When Sb on the As site (Sb(As)) in ordered AlSb0.75As0.25 (No. 215) (optimal growth conditions for forming the defect) is calculated with r²SCAN+rVV10 with HSE06 band edges (remark: Its formation energy is below zero at every Fermi level, so either the crystal takes up this defect in bulk, or a competing phase that would limit it isn't listed), the formation energy with Fermi level at valence band top (charge 0) is -0.15 eV. We ran r²SCAN+rVV10 on Pm-3m BaZrO3(110) on Fm-3m Cu(110) (remark: this method missed its lab check) and found that its electronic permittivity of the film along the normal is 4.51. When Pd3PtIn (P-1) is calculated with DFT-r2SCAN, the mean Bader basin volume (Pd) is 15.7 Å³, the mean Bader basin volume (Pt) is 17.8 Å³ and the mean Bader basin volume (In) is 14.1 Å³. We ran HSE12s on Zr2Ag3Ge (Pmm2) and found that its volume is 18.6 Å³/atom. We ran mTASK on SrBi2SnO6 (No. 146) (at 4 GPa) and found that its calculated band gap is 4.37 eV. We ran r²SCAN+U on MnFeGa2Rh4O12 (No. 187) and found that its magnetisation with spins free to turn is 0.00 T and its net moment per magnetic atom with spins free to turn is 0.00 μB. We ran r²SCAN+U on MnSbPoO6 (No. 9) and found that its mean electron mass is 2.00 m_e. We ran PBE0 on S substituting for O adjacent to Ta substituting for Hf (S(O)–Ta(Hf)) in m-HfO2 (remark: a level of S_O–Ta_Hf may be missing) and found that its transition level above valence band (+3/+1) is 2.12 eV, its transition level above valence band (+1/0) is 4.70 eV and its transition level above valence band (0/-1) is 5.29 eV. When Cr3Si-type Nb3Pt is calculated with SG4, the energy of formation is -0.43 eV/atom. We ran r²SCAN+rVV10 on Imma Zn2SnO4(001) [spinel (100)] on P42/mnm MgF2(110) and found that its shortest distance across is 2.04 Å. When the (101) surface of Ag2HgGeS4 (I-42m) (ending in half a plane of Hg over S, from the bulk band edges) is calculated with DFT-r2SCAN, the surface ionization energy is 5.65 eV. We ran DFT-r2SCAN on the 119Sn Mössbauer spectrum of Sr5Sn2Bi (I4/mcm) and found that its isomer shift against CaSnO3 or SnO2 (Sn) is 1.87 mm/s, its quadrupole splitting (Sn) is -1.82 mm/s, its field gradient Vzz (Sn) is 21.8 ×10²¹ V/m² and its field gradient's asymmetry (Sn) is 0.23. When Ba2EuReO6 (Fm-3m) is calculated with DFT-r2SCAN, the absorption of a small sphere in water (400 to 700 nm) is 0.26 μm²/μm³ and the absorption of a small sphere in water (700 to 1350 nm) is 19 μm²/μm³. We ran r²SCAN+rVV10 on PaO2Cl (No. 63) and found that its layer electron affinity is 5.16 eV, its layer thickness between outermost nuclei is 7.24 Å, its layer spacing in the crystal is 9.36 Å and its shortest contact between layers is 3.61 Å. We ran r²SCAN + spin-orbit coupling on Ag2BO2F (Cmcm) and found that its undoped Seebeck coefficient (a, 900 K) is -599 μV/K, its undoped Seebeck coefficient (b, 900 K) is -521 μV/K and its undoped Seebeck coefficient (c, 900 K) is -278 μV/K. When W2N (No. 162) is calculated with DFT-r2SCAN, the calculated band gap is 0.00 eV. We ran r²SCAN+rVV10 on Rb2KErCl6 (P21/c) and found that its electron density of states mass is 2.6 m_e, its effective density of conduction states at 300 K is 1.1e+20 per cm³, its distance to the next conduction band is 0.00 eV, its hole mass is 23 m_e, its hole density of states mass is 20 m_e and its effective density of valence states at 300 K is 2.2e+21 per cm³. We ran DFT-HSE06 on Fe4PdNi5 (Pmmm) (remark: doubtful: it relaxed to a cell whose proportions differ from the given one's by over 8%) and found that its energy of formation is -0.21 eV/atom. When Ca2Pt4CuAl3 (No. 115) is calculated with DFT-r2SCAN, the states at the Fermi level is 0.36 per eV per atom. We ran DFT-r2SCAN on TiMnRh2 (No. 123) and found that its density of states within about 0.4 eV of the Fermi level is 0.294 states/eV per atom, its spin polarisation near the Fermi level is 8.94 % and its largest spin moment on one atom is 4.139 μB. We ran DFT-r2SCAN on CaPd2Al3 (P6/mmm) and found that its unscreened plasma energy of free electrons is 5.62 eV, its least unscreened plasma energy over polarisations is 5.43 eV, its lowest plasmon is 14.69 eV, its plasmonic quality −ε1/ε2 at 633 nm is 0.80, its sunlight absorbed by an opaque piece is 32 % and its daylight through a 10 nm film is 43 %. We ran DFT-r2SCAN on Ca2LaPd9 (No. 166) and found that its volume is 18.6 Å³/atom. We ran DFT-r2SCAN on Ba3SrCa3 (No. 191) and found that its magnetisation is 0.004 T and its spin polarisation at Fermi level is -4 %. When R-3c AlF3(01-12) on P63/mmc BaNiO3(11-20), fit 2 is calculated with r²SCAN+rVV10, the work of separation is 1.99 J/m², the shortest distance across is 1.85 Å and the interface dipole is 3.25 eV. When CuSnSb (P3m1) is calculated with HSEsol (remark: without LO-TO splitting), the top optical phonon is 196 cm-1. We ran DFT-r2SCAN on YPd2F8 (No. 12) and found that its bulk modulus is 41 GPa. We ran r²SCAN+rVV10 on a (010) slab of Pr2NBr2F (No. 72) and found that its surface energy is 0.28 J/m2. When Li2PaTaO6 (No. 14) is calculated with DFT-HSE06, the calculated band gap is 4.89 eV. When MoRu2Ni (No. 123) is calculated with MACE-MPA-0 (machine-learned potential), the lowest optical phonon at the zone centre (negative if imaginary) is 92.87 cm⁻¹. When AgPt2Zn2Ga2 (No. 166) is calculated with DFT-r2SCAN, the density of states within about 0.2 eV of the Fermi level is 0.266 states/eV per atom. When Im-3m Ta(110) deposited on Fm-3m TaC(100) is calculated with r²SCAN+rVV10, the work of separation is 4.42 J/m², the shortest distance across is 2.18 Å and the contact potential is 1.36 eV. When YCu2InO4 (No. 164) is calculated with DFT-r2SCAN, the nearest neighbours (Cu–O) is 1.81 Å, the nearest neighbours (In–O) is 2.22 Å and the nearest neighbours (Y–O) is 2.25 Å.